Calculated properties

Crystal & Space group & Functional & Remark & Result \\
\hline
Li$_{3}$Mg$_{2}$Ga$_{3}$O$_{8}$ & R$\bar{3}$m & DFT (r2SCAN) & - & magnetic moment per formula unit 0.00 μB \\
LiTa2H6 & R-3m & DFT (r2SCAN) & - & total spin moment 0.00 μB/formula unit \\
TiV2O7 & P63/mmc & DFT (r2SCAN) & - & magnetic moment 0.00 μB/formula unit \\
FePd6Ru & P4/mmm & TM & another spin order may be lower & total spin moment per formula unit 5.52 μB \\